According to DFT (r2SCAN), GaCrV3Se8 (gallium chromium vanadium selenide) (space group R3m) (T/K = 300) has a κ_L along a of 5.9 W/(m·K), a lattice thermal conductivity along the b axis of 5.9 W/(m·K) and a κ_L along c of 5.9 W/(m·K).